First-principles data

Task: estimate the r²SCAN result for Al4FeSc2Sn2 in I4/mmm, no. 139.
Answer: cell volume (18 atoms) 339.4 Å³ and volume per atom 18.86 Å³

Task: estimate the r²SCAN result for B5P2AsSb2 in Imm2.
Answer: cell volume 289.5 Å³ and number of formula units Z 2

Task: estimate the r²SCAN result for Al2Ge2La in P-3m1, no. 164.
Answer: cell volume 112.5 Å³ and number of formula units Z 1

Q: What does PET-OMat-S (machine-learned potential) give for AuInPd2 in P4_2/mmc, no. 131?
A: The volume of the conventional unit cell is 276.0 Å³ and the number of formula units Z is 4.